Calculated properties

Task: estimate the r2SCAN+U result for CaGe2VO6 (C2/c).
Answer: principal component of the electric field gradient at the calcium site -2.80 ×10²¹ V/m², η of the EFG at Ca 0.75, Ca quadrupolar coupling constant CQ (absolute value) 2.77 MHz, highest nuclear quadrupole resonance frequency of calcium 0.558 MHz, principal component of the electric field gradient at the germanium site -11.3 ×10²¹ V/m² and η of the EFG at Ge 0.59